Computed values

* amorphous HfZrLaOxNy (Hf:Zr:La = 39:36:25, O:N = 94:6): r2SCAN+rVV10 (remark: a learned potential made the glass) electronic dielectric constant 4.55, static dielectric constant 24.0
* amorphous Ta₀.₇₁Y₀.₂₉O₂.₂₁: r2SCAN+rVV10 (remark: a learned potential made the glass) electronic dielectric constant 4.15, static dielectric constant 19.0
* amorphous SiAlBOxNy (Si:Al:B = 65:18:17, O:N = 36:64): r2SCAN+rVV10 (remark: a learned potential made the glass) electronic dielectric constant 3.51, static dielectric constant 7.42
* amorphous Ga₀.₂₉In₀.₂₉Si₀.₂₉Zn₀.₁₃O₁.₅₈: r2SCAN+rVV10 (remark: a learned potential made the glass) electronic dielectric constant 3.34, static dielectric constant 10.9
* amorphous ZrYHfOxNy (Zr:Y:Hf = 70:21:9, O:N = 92:8): r2SCAN+rVV10 (remark: a learned potential made the glass) electronic dielectric constant 4.77, static dielectric constant 24.6
* amorphous Y₀.₃₇Hf₀.₃₃Zr₀.₃O₁.₈₁₅: r2SCAN+rVV10 (remark: a learned potential made the glass) electronic dielectric constant 4.27, static dielectric constant 21.4
* amorphous As₂₆Sb₃₁Se₃₂Te₁₁: r2SCAN+rVV10 (remark: a learned potential made the glass) electronic dielectric constant 14.5, static dielectric constant 28.9
* amorphous Al₀.₇₅P₀.₂₅O₁.₇₅: r2SCAN+rVV10 (remark: a learned potential made the glass) electronic dielectric constant 2.59, static dielectric constant 6.80
* amorphous Zr₀.₅Ti₀.₃Bi₀.₂O₁.₉: r2SCAN+rVV10 (remark: a learned potential made the glass) electronic dielectric constant 5.11, static dielectric constant 26.2
* amorphous Ti85Sc10Zr5 oxide: r2SCAN+rVV10 (remark: a learned potential made the glass) electronic dielectric constant 5.49, static dielectric constant 30.4
* amorphous Si oxynitride with 55% N: r2SCAN+rVV10 (remark: a learned potential made the glass) electronic dielectric constant 3.30, static dielectric constant 6.90
* amorphous Sn₀.₇₁Ga₀.₁₅In₀.₁₄O₁.₈₆: r2SCAN+rVV10 (remark: a learned potential made the glass) electronic dielectric constant 4.25, static dielectric constant 15.1